{"formula": "ReZrSe4", "sg": "C2/m, #12", "xc": "rVV10", "conventional cell volume (24 atoms) [Å³]": 560.6, "volume per atom [Å³]": 23.36}
{"formula": "Al3Ga3InP7", "sg": "R3m, #160", "xc": "HSE03+SOC", "unit cell volume (hexagonal axes) [Å³]": 891.5, "number of atoms in the cell": 42}
{"formula": "Ca8Ir2Ag", "sg": "Cm", "xc": "DFT-r2SCAN", "cell volume [Å³]": 656.5, "number of atoms in the cell": 22, "volume per atom [Å³]": 29.84}
{"formula": "Sn2ZrS2Se4", "sg": "P3m1, #156", "xc": "HSE06+D3(BJ)", "volume of the conventional unit cell [Å³]": 211.1, "number of atoms in the cell": 9, "volume per atom [Å³]": 23.46}
{"formula": "Cu3VTi2", "sg": "P3m1, #156", "xc": "PET-MAD-S 1.6 (machine-learned potential)", "volume of the unit cell [Å³]": 81.73, "number of formula units Z": 1}
{"formula": "Zr2CaSrO6", "sg": "Pmm2, #25", "xc": "DFT-PBE", "cell volume [Å³]": 146.0, "number of atoms in the cell": 10}
{"formula": "ZnMgO2", "sg": "Pmc2_1, #26", "xc": "r2SCAN+rVV10", "conventional cell volume [Å³]": 93.76, "number of formula units Z": 2}
{"formula": "Bi2TiZr3As2", "sg": "P3m1, #156", "xc": "DFT-r2SCAN", "cell volume V [Å³]": 178.5, "number of formula units Z": 1}
{"formula": "CuMgSiO4", "sg": "Imma, #74", "xc": "MACE-MPA-0 (machine-learned potential)", "unit cell volume (28 atoms) [Å³]": 277.4}
{"formula": "olivine-type Mg2GeSe4", "xc": "r2SCAN-L", "unit-cell volume (28 atoms) [Å³]": 666.7, "volume per atom [Å³]": 23.81}
{"formula": "Ni3Mo", "sg": "R-3m, #166", "xc": "HSEsol", "volume of the unit cell (hexagonal axes) [Å³]": 142.6, "number of formula units Z": 3, "volume per atom [Å³]": 11.89}
{"formula": "elemental sulfur", "sg": "P3_121, #152", "xc": "PET-MAD-S 1.6+D3(BJ) (machine-learned potential)", "conventional cell volume (3 atoms) [Å³]": 74.97, "volume per atom [Å³]": 24.99}
{"formula": "zinc-blende gallium bismide", "xc": "TM", "cell volume (Z = 4) [Å³]": 251.8}
{"formula": "MoTa2Ti2", "sg": "P-1, #2", "xc": "DFT-r2SCAN", "unit cell volume (Z = 1) [Å³]": 85.28}
{"formula": "YCaSe2", "sg": "R-3m, #166", "xc": "DFT-r2SCAN", "unit cell volume (hexagonal axes, 12 atoms) [Å³]": 297.4}
{"formula": "VRb2Cl3F", "sg": "Immm, #71", "xc": "DFT-PBEsol", "remark": "not the ground state", "unit cell volume (Z = 2) [Å³]": 339.2, "volume per atom [Å³]": 24.23}
{"formula": "NiFe4Mn2", "sg": "R-3m, #166", "xc": "MACE-MPA-0 (machine-learned potential)", "unit cell volume (hexagonal axes, Z = 3) [Å³]": 227.3}
{"formula": "PtNiSi2", "sg": "Pmn2_1, #31", "xc": "DFT-HSE06", "conventional cell volume (8 atoms) [Å³]": 107.7}
{"formula": "Mg3Pb3Cu4In4", "sg": "C2/m", "xc": "DFT-PBEsol", "unit-cell volume [Å³]": 577.5, "number of atoms in the cell": 28}
{"formula": "Ni4Si3", "sg": "I4/mmm, #139", "xc": "DFT-r2SCAN", "unit cell volume (Z = 2) [Å³]": 150.9, "volume per atom [Å³]": 10.78}
{"formula": "SrLi5", "sg": "P6/mmm, #191", "xc": "DFT-r2SCAN", "unit cell volume [Å³]": 164.8, "number of atoms in the cell": 6}
{"formula": "Ta5W4Al", "sg": "P4/mmm", "xc": "DFT-r2SCAN", "cell volume V [Å³]": 168.0, "number of formula units Z": 1}
{"formula": "Sc3InB4", "sg": "Pmmm", "xc": "DFT-PBEsol", "unit-cell volume (8 atoms) [Å³]": 100.4}
{"formula": "Mn2LaSi2", "sg": "I4/mmm, #139", "xc": "RPBE", "volume of the unit cell [Å³]": 176.0, "number of formula units Z": 2}